{"formula": "Pm-3m LaZn(100) on Pnma NdScO3(101)", "xc": "r²SCAN+rVV10 with HSE06 band edges", "remark": "this method failed a lab check: a barrier's change between two metals on one substrate; 4f levels left out", "Schottky barrier height for electrons [eV]": 1.42, "Schottky barrier height for holes [eV]": 4.70}
{"formula": "Ag (111) [Fm-3m]/Xe (111) [Fm-3m] Schottky contact", "xc": "r²SCAN+rVV10 with HSE06 band edges", "remark": "this method failed a lab check: a barrier's change between two metals on one substrate", "Schottky barrier height for electrons [eV]": 2.86, "Schottky barrier height for holes [eV]": 4.11, "expt.": "Ag on Xe (solid): Schottky barrier for electrons 3.7 eV ((110) face, few-monolayer Xe film on clean Ag(110), inverse photoemission)"}
{"formula": "TaN (10-10) [P-6m2]/HfO2 (11-1) [P21/c] Schottky contact", "xc": "r²SCAN+rVV10 with HSE06 band edges", "remark": "this method failed a lab check: a barrier's change between two metals on one substrate", "Schottky barrier height for electrons [eV]": 2.99, "Schottky barrier height for holes [eV]": 2.67}
{"formula": "CoSi2 contact on Si (001), with Sr segregated at the interface", "xc": "r²SCAN with HSE06 band edges", "remark": "this method failed its lab check", "Schottky barrier height for electrons [eV]": 0.29, "Schottky barrier height for holes [eV]": 0.83}
{"formula": "Ti2GaN (0001) [P63/mmc]/CaPtO3 (110) [Cmcm] Schottky contact", "xc": "r²SCAN+rVV10 with HSE06 band edges", "remark": "this method failed a lab check: a barrier's change between two metals on one substrate", "Schottky barrier height for electrons [eV]": 2.13, "Schottky barrier height for holes [eV]": 0.98}
{"formula": "Ni3N (0001) [P6322]/CaO (100) [Fm-3m] Schottky contact", "xc": "r²SCAN+rVV10 with HSE06 band edges", "remark": "this method failed a lab check: a barrier's change between two metals on one substrate", "Schottky barrier height for electrons [eV]": 1.82, "Schottky barrier height for holes [eV]": 3.50}
{"formula": "Na(110) on ZrO2-ended BaZrO3(001) (cubic perovskite structure)", "xc": "r²SCAN+rVV10 with HSE06 band edges", "Schottky barrier height for electrons [eV]": -0.01}
{"formula": "CuAl on AlN(0001)", "xc": "r²SCAN with HSE06 band edges", "remark": "this method failed its lab check", "Schottky barrier height for electrons [eV]": 2.30, "Schottky barrier height for holes [eV]": 3.31}
{"formula": "Ag3Sn (100) [Pmmn]/InP (110) [F-43m] Schottky contact", "xc": "r²SCAN+rVV10 with HSE06 band edges", "remark": "this method failed a lab check: a barrier's change between two metals on one substrate", "Schottky barrier height for electrons [eV]": 0.43, "Schottky barrier height for holes [eV]": 0.95}
{"formula": "HfRh3 on 3C-SiC(110)", "xc": "r²SCAN with HSE06 band edges", "remark": "this method failed its lab check", "Schottky barrier height for electrons [eV]": 0.82, "Schottky barrier height for holes [eV]": 1.40}
{"formula": "P-3m1 Ta2C(0001) on P-3m1 CaMg2N2(0001)", "xc": "r²SCAN+rVV10 with HSE06 band edges", "remark": "this method failed a lab check: a barrier's change between two metals on one substrate", "Schottky barrier height for electrons [eV]": 2.66, "Schottky barrier height for holes [eV]": 0.644}
{"formula": "PrCd (110) [Pm-3m]/CaF2 (110) [Fm-3m] Schottky contact", "xc": "r²SCAN+rVV10 with HSE06 band edges", "remark": "this method failed a lab check: a barrier's change between two metals on one substrate; 4f levels left out", "Schottky barrier height for electrons [eV]": 1.91, "Schottky barrier height for holes [eV]": 7.58}
{"formula": "P63/mmc Ta3AlC2(0001) on I-42m Cu2ZnGeSe4(101)", "xc": "r²SCAN+rVV10 with HSE06 band edges", "remark": "this method failed a lab check: a barrier's change between two metals on one substrate", "Schottky barrier height for electrons [eV]": -0.20, "Schottky barrier height for holes [eV]": 1.00}
{"formula": "CaAg (111) [Cmcm]/Mg2PN3 (100) [Cmc21] Schottky contact", "xc": "r²SCAN+rVV10 with HSE06 band edges", "remark": "this method failed a lab check: a barrier's change between two metals on one substrate", "Schottky barrier height for electrons [eV]": 2.46, "Schottky barrier height for holes [eV]": 2.69}
{"formula": "Fm-3m Au(111) on P-3m1 AgScSe2(10-10)", "xc": "r²SCAN+rVV10 with HSE06 band edges", "remark": "this method failed a lab check: a barrier's change between two metals on one substrate", "Schottky barrier height for electrons [eV]": 0.873, "Schottky barrier height for holes [eV]": 0.478}
{"formula": "Co2MnSi (110) [Fm-3m]/K2Se (110) [Fm-3m] Schottky contact", "xc": "r²SCAN+rVV10 with HSE06 band edges", "remark": "this method failed a lab check: a barrier's change between two metals on one substrate", "Schottky barrier height for electrons [eV]": 0.85, "Schottky barrier height for holes [eV]": 2.11}
{"formula": "Sc (0001) on BaO (001) (rock salt structure)", "xc": "r²SCAN+rVV10 with HSE06 band edges", "Schottky barrier height for electrons [eV]": -0.26}
{"formula": "Al (100) [Fm-3m]/MgO (100) [Fm-3m] Schottky contact", "xc": "r²SCAN+rVV10 with HSE06 band edges", "remark": "this method failed a lab check: a barrier's change between two metals on one substrate", "Schottky barrier height for electrons [eV]": 3.49, "Schottky barrier height for holes [eV]": 3.21}
{"formula": "W (110) [Im-3m]/Pr2O3 (110) [Ia-3] Schottky contact", "xc": "r²SCAN+rVV10 with HSE06 band edges", "remark": "this method failed a lab check: a barrier's change between two metals on one substrate; 4f levels left out", "Schottky barrier height for electrons [eV]": 1.30, "Schottky barrier height for holes [eV]": 3.74}
{"formula": "MoSi2N4 monolayer contacted by WSi2 (110)", "xc": "r²SCAN+rVV10 with HSE06 band edges", "remark": "this method failed a lab check: a barrier's change between two contacts, against spectra", "Schottky barrier height for electrons [eV]": 0.402, "Schottky barrier height for holes [eV]": 1.975}
{"formula": "F-43m NiMnSb(110) on I-42d AgGaSe2(101)", "xc": "r²SCAN+rVV10 with HSE06 band edges", "remark": "this method failed a lab check: a barrier's change between two metals on one substrate", "Schottky barrier height for electrons [eV]": 0.37, "Schottky barrier height for holes [eV]": 1.02}
{"formula": "P-3m1 PtSe2(0001) on I-42d ZnSiAs2(110)", "xc": "r²SCAN+rVV10 with HSE06 band edges", "remark": "this method failed a lab check: a barrier's change between two metals on one substrate", "Schottky barrier height for electrons [eV]": 1.15, "Schottky barrier height for holes [eV]": 0.54}
{"formula": "Au (110) [Fm-3m]/ZnGa2O4 (110) [Fd-3m] Schottky contact, fit 3", "xc": "r²SCAN+rVV10 with HSE06 band edges", "remark": "this method failed a lab check: a barrier's change between two metals on one substrate", "Schottky barrier height for electrons [eV]": 1.40, "Schottky barrier height for holes [eV]": 3.02}
{"formula": "MoSi2 (001) [I4/mmm]/ZrGeO4 (001) [I41/a] Schottky contact", "xc": "r²SCAN+rVV10 with HSE06 band edges", "remark": "this method failed a lab check: a barrier's change between two metals on one substrate", "Schottky barrier height for electrons [eV]": 1.67, "Schottky barrier height for holes [eV]": 4.16}